First-principles data

GFN1-xTB (tight binding) run on B2NP in Pmn21 finished: calculated smallest valence-to-conduction band gap at the same k-point = 2.120 eV
GW (G0W0@r2SCAN) run on orthorhombic Cd2O4Sn, +2.4% biaxial strain in the (100) plane finished: calculated smallest valence-to-conduction band gap at the same k-point = 1.566 eV
HSE06 run on O4TeZn in P2/c, No. 13, at 8 GPa finished: calculated smallest valence-to-conduction band gap at the same k-point = 3.432 eV
LDA run on delafossite CuLaO2, +3% uniaxial strain along [11-20] finished: calculated smallest valence-to-conduction band gap at the same k-point = 2.248 eV
LDA run on GaNaTe2 in I4/mcm, No. 140 (remark: doubtful: the gap is so narrow that the bands may be crossed or inverted) finished: calculated smallest valence-to-conduction band gap at the same k-point = 0.151 eV
DD-PBE0 run on brownmillerite In2O5Sr2, +2.4% biaxial strain in the (100) plane, other dimensions held finished: calculated smallest valence-to-conduction band gap at the same k-point = 2.993 eV
AM05 run on K4OBr2 in I4/mmm, +3% uniaxial strain along [110] finished: calculated smallest valence-to-conduction band gap at the same k-point = 1.123 eV
PBE0 run on scheelite-type O4VY, -1% uniaxial strain along [001] finished: calculated smallest valence-to-conduction band gap at the same k-point = 5.141 eV [expt.: unstrained O4VY (I41/amd): band gap = 3.8 eV]